First-principles data

Ge2SnS2Te (P3m1, trigonal) | PET-MAD-S 1.6 (machine-learned potential) | lowest optical phonon at the zone centre (negative if imaginary): 45.03 cm⁻¹
indium titanium sulfide InTiS2 (R-3m, rhombohedral) | r²SCAN | resistivity times mean free path along worst axis: 43.1 ×10⁻¹⁶ Ω m²
magnesium tin iron fluoride MgSnFeF6 (C2, monoclinic), neutral F vacancy defect (site 1 of 3), pure-element reservoirs, 27-atom supercell | HSE (remark: doubtful: it includes the strain energy of another functional's geometry) | formation energy: 5.3 eV
Cd3Zn3SSe5 (P3m1, trigonal) | GGA-PBEsol (remark: doubtful) | mean electronic relative permittivity: 7.976 | long-wavelength refractive index (mean over directions): 2.824
Sc-Pt-Ga compound Sc2PtGa3 (P3m1, trigonal) | r²SCAN | bulk modulus: 98 GPa
cubic zinc telluride (111)B on top of trigonal SrMg2As2(0001), coincidence cell 3 | r²SCAN+rVV10 | work of separation: 0.956 J/m² | shortest distance across: 2.32 Å | interface dipole: 0.690 eV
cesium zinc hydride Cs3ZnH5 (I4/mcm, tetragonal), Li interstitial, atomic chemical potentials pinned by the products of host decomposition | r²SCAN with HSE06 band edges (remark: further charges may be stable) | formation energy with Fermi level in mid gap: 0.60 eV
potassium tin chloride K2SnCl4 (Cmmm, orthorhombic) | r²SCAN+rVV10 | energy above hull: 48 meV/atom | cohesive energy: 3.31 eV/atom | density: 2.37 g/cm³ | formation energy with spin-orbit coupling: -1.794 eV/atom
SrMgSi (Pnma), Si vacancy, in the growth that favours it most | r²SCAN with HSE06 band edges (remark: further charges may be stable) | formation energy with Fermi level in mid gap: 1.15 eV
Y-Ni-Sn compound YNi4Sn6 (I-42m, tetragonal) | r²SCAN | field gradient Vzz (Y): 3.81 ×10²¹ V/m² | field gradient's asymmetry (Y): 0.00 | field gradient Vzz (Ni): -2.35 ×10²¹ V/m² | field gradient's asymmetry (Ni): 0.04 | quadrupole coupling size (Ni): 9.19 MHz | highest NQR line (Ni): 4.60 MHz
tungsten molybdenum selenide WMo2Se6 (Cm, monoclinic), atomically thin sheet, number of layers: 1 | r²SCAN+D3(BJ) | cleavage energy: 0.4 J/m2
Li2GdYF8 (I-4) | r²SCAN | hole mass (in the ab plane): 24 m_e | hole mass (along c): 21 m_e
Ca-Mg-Au-Zn compound CaMgAu2Zn2 (P-3m1, trigonal) | r²SCAN | quadrupole coupling size (Mg): 1.91 MHz | highest NQR line (Mg): 0.574 MHz | field gradient Vzz (Zn): 6.93 ×10²¹ V/m² | field gradient's asymmetry (Zn): 0.00 | quadrupole coupling size (Zn): 20.4 MHz | highest NQR line (Zn): 6.13 MHz
Fr3MnF6 (I4/mmm) | r²SCAN+U shifted to the HSE06 gap | refractive index at 589 nm (across c): 1.59 | refractive index at 589 nm (along c): 1.55
rubidium calcium vanadium fluoride Rb2CaVF6 (Fm-3m, cubic) | HSE | sizes of the largest moments within atomic spheres (V): 2.28 μB
monolayer HfS2 on ZrSiTe | r²SCAN+rVV10 with HSE06 band edges (remark: this method failed a lab check: a barrier's change between two contacts, against spectra) | electron barrier: 0.29 eV | hole barrier: 1.763 eV
Sr2Ca4PbSiO2 (I4/mmm, tetragonal) | r²SCAN | formation energy: -1.6 eV/atom
CeMnNi4 (F-43m) | r²SCAN | absorption of a small sphere in water (400 to 700 nm): 13 μm²/μm³ | absorption of a small sphere in water (700 to 1350 nm): 3.3 μm²/μm³
OsC4O4Cl2 (P42/mnm) | r²SCAN+rVV10 | cohesive energy with spin-orbit coupling: 5.60 eV/atom
silver cadmium indium sulfide AgCd2InS4 (I-42m, tetragonal), S vacancy defect, defect formation energy minimized over growth conditions | r²SCAN+rVV10 with HSE06 band edges | formation energy with Fermi level at valence band top (charge +2): 0.95 eV | formation energy with Fermi level at valence band top (charge 0): 2.04 eV | formation energy with Fermi level at valence band top (charge -1): 4.13 eV | formation energy with Fermi level at valence band top (charge -2): 6.43 eV
La-Al-Bi compound LaAlBi2 (P6/mmm, hexagonal) | r²SCAN+rVV10 | colour CIELAB (L*): 77 | colour CIELAB (a*): 3 | colour CIELAB (b*): 1 | colour CIELAB (C*): 3
CaRhO6I (P312, trigonal) | SevenNet-0 (machine-learned potential) | volume: 14 Å³/atom
Ca-Ag-Ga compound Ca6AgGa (I4/mmm, tetragonal) | r²SCAN | formation energy: -0.2 eV/atom
Na3Rh3TiS8 (R-3m) | r²SCAN | nearest neighbours (Rh–S): 2.38 Å | nearest neighbours (Ti–S): 2.45 Å | nearest neighbours (Na–S): 2.84 Å